{"formula": "Co4Pt3", "sg": "I4/mmm", "xc": "r2SCAN meta-GGA", "intraband plasma frequency [eV]": 6.77, "vF,rms [×10⁵ m/s]": 5.50, "ρ·λ [×10⁻¹⁶ Ω m²]": 7.14, "lowest Drude plasma frequency [eV]": 5.38, "largest principal plasma frequency [eV]": 7.37, "resistivity–mean free path product along the best axis [×10⁻¹⁶ Ω m²]": 5.82}
{"formula": "La5Au2", "sg": "C2/c", "xc": "r2SCAN meta-GGA", "intraband plasma frequency [eV]": 1.88, "vF,rms [×10⁵ m/s]": 2.11, "ρ·λ [×10⁻¹⁶ Ω m²]": 31.7, "lowest Drude plasma frequency [eV]": 1.77, "largest principal plasma frequency [eV]": 1.96, "resistivity–mean free path product along the best axis [×10⁻¹⁶ Ω m²]": 28.9}